According to WC, the Ir-Co compound IrCo2 [No. 71] has a magnetic moment of 0.00 μB per formula unit.
At the r²SCAN level, Bi2O3 [P-1] shows a magnetic moment of 0.00 μB/formula unit.
According to r2SCAN+rVV10, the barium beryllium phosphide Ba2BeP2 [No. 72] has a net moment per formula unit of 0.00 μB.
At the r²SCAN level, the vanadium nitride V3N [No. 20] shows a total magnetic moment of 0.00 μB per formula unit.
At the GGA-PBE level, FeTa2O6 [P42/mnm] (remark: other calculations of this phase find no net moment) shows a magnetic moment of 4.00 μB per formula unit.
According to r²SCAN, LiAsN2 [No. 33] has a magnetic moment of 0.00 μB/formula unit.
At the r2SCAN+rVV10 level, the magnesium chromium arsenide Mg5CrAs4 [No. 14] shows a magnetic moment of 4.0 μB per formula unit.
According to optB88-vdW, the lithium ruthenium bromide Li2RuBr6 [No. 148] (remark: another spin order may be lower) has a magnetic moment of 1.99 μB per formula unit.
According to r²SCAN, Ni4GeSi [No. 31] has a net magnetic moment of 0.00 μB per formula unit.
According to GGA-PBE, the La-Zn compound La2Zn17 [No. 166] has a magnetic moment of 0.00 μB/formula unit.
According to HSE, the potassium lithium antimonide KLi2Sb [No. 59] has a net magnetic moment of 0.00 μB per formula unit.
According to r²SCAN, the Ru-Ir-Rh-Co compound Ru4IrRh3Co6 [No. 6] (remark: another spin order may be lower) has a magnetic moment of 13.23 μB/formula unit.
According to GGA-PBE, the yttrium beryllium fluoride YBe2F7 [No. 65] has a magnetic moment of 0.00 μB per formula unit.
At the r²SCAN level, the sodium manganese iron sulfide Na3Mn3FeS8 [No. 166] shows a total magnetic moment of 6.15 μB per formula unit.
At the GGA-PBE level, the Sr-Ag-Sn compound SrAgSn [No. 62] shows a net moment per formula unit of 0.00 μB.
According to r2SCAN+rVV10, anti-Th3P4-type Pr4Bi3 (remark: 4f moments left out) has a total magnetic moment of 2.40 μB/formula unit.